First-principles data

| crystal | space group | functional | result |
|---|---|---|---|
| Cs2ZnNp2S6 | C2/m | r2SCAN+rVV10 | hull distance 71 meV/atom; cohesive energy per atom 4.42 eV/atom; ρ 4.99 g/cm³; formation energy with SOC -1.549 eV/atom |
| Fe(NO3)3·5H2O | P-1 | r2SCAN+U+rVV10 | hull distance 0.0 meV/atom; ρ 2.20 g/cm³ |
| Np₃PN₆ | Cmc2₁ | r²SCAN | hull distance 30 meV/atom; cohesive energy per atom 5.89 eV/atom; ρ 10.27 g/cm³; formation energy with SOC -1.388 eV/atom |
| LiAcNI | R3m | r2SCAN+rVV10 | hull distance 26 meV/atom; cohesive energy per atom 4.26 eV/atom; ρ 6.18 g/cm³; formation energy with SOC -1.327 eV/atom |